Simulation summary

HISS gives substitutional W on the vanadium site (W_V) in GaNi₂V [I4/mmm] (1/8 substitution) (remark: doubtful: it relaxed to a cell whose proportions differ from the given one's by over 8%) a mean density of states in a window of roughly ±0.4 eV centred on E_F of 0.404 states/eV per atom.
vdW-DF3-opt1 gives TlLiBr₂Cl₂ [Cm] (1/1 superlattice) a volume of 25.5 Å^3/atom.
r²SCAN+SOC predicts that holes in Mg2GaSbN4 [Pmn21] has a Seebeck coefficient α for a doping density of 1e+18/cm³ at 900 K of 814 μV K⁻¹, a Seebeck coefficient α for a doping density of 1e+19/cm³ at 900 K of 616 μV K⁻¹, a Seebeck coefficient α for a doping density of 1e+20/cm³ at 900 K of 418 μV K⁻¹ and a Seebeck coefficient α for a doping density of 1e+21/cm³ at 900 K of 226 μV K⁻¹.
r2SCAN gives GaCu₄Ca₂Si₃ [P-4m2] a plasma frequency ω_p of 5.95 eV, a root-mean-square Fermi velocity of 7.85 ×10⁵ m/s, a ρ·λ of 11.2 ×10⁻¹⁶ Ω m², a minimum plasma frequency of 5.62 eV, a highest plasma frequency ω_p in any direction of 6.11 eV and a resistivity × MFP along the best axis of 10.2 ×10⁻¹⁶ Ω m².
r2SCAN predicts that Sc₃GeS₂ [Immm] has a closest Sc–Ge contact distance of 2.66 Å and a closest Sc–S contact distance of 2.66 Å.
r²SCAN+rVV10 predicts that SiTeS [P2₁/c] has an occupied S 3p band centre relative to the VBM of -3.11 eV.
HSE06+SOC gives electrons in Rb2KRhF6 [Fm-3m] a Seebeck coefficient α for a doping density of 1e+18/cm³ at 300 K of -721 μV K⁻¹, a Seebeck coefficient α for a doping density of 1e+19/cm³ at 300 K of -523 μV K⁻¹, a Seebeck coefficient α for a doping density of 1e+20/cm³ at 300 K of -326 μV K⁻¹ and a Seebeck coefficient α for a doping density of 1e+21/cm³ at 300 K of -136 μV K⁻¹.
r²SCAN+rVV10 gives AgYBaTe₂Se [Cmcm] (absolute temperature 300 K) an ω at 50% κ_ph accumulation of 33 1/cm and an ω at 90% κ_ph accumulation of 90 1/cm.